Calculated properties

Mg2Zn2Si3As6S [P1, triclinic]
functional: r²SCANh
high-frequency dielectric constant: 8.23
lowest optical phonon frequency at Γ: 86 cm⁻¹
frequency of the highest optical mode at the Γ point (LO–TO splitting included): 422 cm⁻¹

K2ZnBr4 [P21]
functional: DFT-HSE06
high-frequency dielectric constant: 2.76
optical refractive index: 1.66
birefringence: 0.007
optical reflectivity at photon energies below E_g: 0.062
optical polarizability: 19.8 Å³ per formula unit